Crystal  Space group  Method  Result
Mo3N4  No. 58  r2SCAN meta-GGA  unit-cell volume 151.9 Å³; number of atoms in the cell 14; volume per atom 10.85 Å³
Mg4PBr5  No. 189  DFT (PBE)  cell volume V 291.1 Å³; number of atoms in the cell 10
Cu2SiS3  P42/mnm  r2SCAN meta-GGA  unit cell volume (24 atoms) 437.5 Å³
4H-PbI2  P63mc  PET-OMAD-S+D3(BJ) (machine-learned potential)  volume of the unit cell 226.7 Å³; number of formula units Z 2
OsO4  No. 15  rVV10  volume of the unit cell 308.0 Å³; number of atoms in the cell 20
Ni  No. 223  r2SCAN meta-GGA  volume of the unit cell (8 atoms) 85.94 Å³
Pd6Ga6AlCd2  No. 148  r2SCAN meta-GGA  unit cell volume (hexagonal axes, 45 atoms) 769.4 Å³
TiMoMn2  Fm-3m  DFT (PBE)  volume of the unit cell 210.6 Å³; number of formula units Z 4
Ca2BO3F  No. 167  AM05  unit cell volume (hexagonal axes) 921.3 Å³; number of atoms in the cell 42; volume per atom 21.94 Å³
Sc2LuAlO6  P-6m2  MACE-MPA-0 (machine-learned potential)  unit-cell volume (10 atoms) 121.6 Å³; volume per atom 12.16 Å³
NaTiO(AsO4)  No. 14  HSE06+D3  unit cell volume (32 atoms) 374.7 Å³
B1 ScN  -  r2SCAN+rVV10  volume of the conventional unit cell 91.25 Å³; number of atoms in the cell 8
Be2SeS  No. 115  r2SCAN meta-GGA  conventional cell volume 63.08 Å³; number of formula units Z 1
In3NAs2  I-4m2  PBE+D3(BJ)  unit cell volume (12 atoms) 289.4 Å³
Lu3RhO6  No. 148  r2SCAN meta-GGA  unit cell volume (hexagonal axes, 60 atoms) 780.6 Å³; volume per atom 13.01 Å³
Sc2TeSeCl2  No. 15  PET-MAD-S 1.6+D3(BJ) (machine-learned potential)  unit-cell volume 639.7 Å³; number of formula units Z 4; volume per atom 26.65 Å³
WB2O6  Pmn21  r2SCAN meta-GGA  cell volume (18 atoms) 219.1 Å³
Zr2HfCN2  No. 139  PET-OMat-S (machine-learned potential)  volume of the unit cell (Z = 2) 147.4 Å³
Ag2CdSnSe2S2  No. 5  r2SCAN meta-GGA  volume of the conventional unit cell 419.0 Å³; number of formula units Z 2
BAlAsSb  No. 25  r2SCAN+rVV10  cell volume 82.80 Å³; number of formula units Z 1
Li2InGaSSe3  P1  r2SCAN meta-GGA  volume of the unit cell 190.9 Å³; number of formula units Z 1
GaGeTe  R-3m  r2SCAN+rVV10  unit cell volume (hexagonal axes) 500.0 Å³; number of atoms in the cell 18
SrCu2Ga  No. 166  DFT (PBEsol)  volume of the unit cell (hexagonal axes) 243.8 Å³; number of formula units Z 3
r-BS  R-3m  rev-vdW-DF2  unit cell volume (hexagonal axes) 163.9 Å³; number of formula units Z 6